[MS0] SrScAgTe3 (strontium scandium silver telluride) (Cmcm, No. 63): unit cell volume (Z = 4) = 703.9 Å³
[r2SCAN] Sr2ZnGeS5 (C2/c): unit-cell volume = 1765 Å³, number of atoms in the cell = 72